Computed values

CsLuUS5 (Cmcm); r²SCAN+rVV10; theoretical minimum direct band gap: 0.78 eV; theoretical band gap with SOC: 0.49 eV
CaPd₂ (P6₃/mmc); r²SCAN; D(EF): 0.31 per eV per atom